Simulation summary

Crystal  Space group  Method  Result
Co1 Mg2  Fddd, orthorhombic  r²SCAN  energy above the convex hull 86 meV per atom; E_coh 2.63 eV atom⁻¹; total density of states (TDOS) at EF 0.30 per eV per atom; unrenormalised electronic heat capacity coefficient 2.10 mJ/(mol K²); mass per unit volume 3.49 g/cc
MgNi6In8  R-3  r²SCAN  energy above the convex hull 0.0 meV per atom; E_coh 3.48 eV atom⁻¹; total density of states (TDOS) at EF 0.33 per eV per atom; unrenormalised electronic heat capacity coefficient 11.7 mJ/(mol K²); mass per unit volume 8.22 g/cc
Cs1 Hg1 Na3  P21/m, monoclinic  r²SCAN  energy above the convex hull 10 meV per atom; E_coh 0.99 eV atom⁻¹; total density of states (TDOS) at EF 0.50 per eV per atom; unrenormalised electronic heat capacity coefficient 5.85 mJ/(mol K²); mass per unit volume 3.11 g/cc; formation energy per atom including spin-orbit coupling -0.128 eV atom⁻¹
LaSc2In3  P4/mmm  r²SCAN  energy above the convex hull 36 meV per atom; E_coh 3.75 eV atom⁻¹; total density of states (TDOS) at EF 0.61 per eV per atom; unrenormalised electronic heat capacity coefficient 8.58 mJ/(mol K²); mass per unit volume 6.35 g/cc
Co1 Ga4 Ru2 Y1  R-3m, rhombohedral  r²SCAN  energy above the convex hull 110 meV per atom; E_coh 4.50 eV atom⁻¹; total density of states (TDOS) at EF 0.49 per eV per atom; unrenormalised electronic heat capacity coefficient 9.28 mJ/(mol K²); mass per unit volume 8.29 g/cc
Ga1 La2 P3 Pd4  P-4m2, tetragonal  r²SCAN  energy above the convex hull 82 meV per atom; E_coh 4.77 eV atom⁻¹; total density of states (TDOS) at EF 0.40 per eV per atom; unrenormalised electronic heat capacity coefficient 9.5 mJ/(mol K²); mass per unit volume 7.89 g/cc
C1 La5 Te4  I4, tetragonal  r2SCAN+rVV10  energy above the convex hull 57 meV per atom; E_coh 5.37 eV atom⁻¹; total density of states (TDOS) at EF 0.63 per eV per atom; unrenormalised electronic heat capacity coefficient 14.8 mJ/(mol K²); mass per unit volume 6.44 g/cc; formation energy per atom including spin-orbit coupling -1.482 eV atom⁻¹
Au10 La1 Pt2  Fmmm, orthorhombic  r²SCAN  energy above the convex hull 50 meV per atom; E_coh 4.08 eV atom⁻¹; total density of states (TDOS) at EF 0.35 per eV per atom; unrenormalised electronic heat capacity coefficient 10.7 mJ/(mol K²); mass per unit volume 16.85 g/cc; formation energy per atom including spin-orbit coupling -0.275 eV atom⁻¹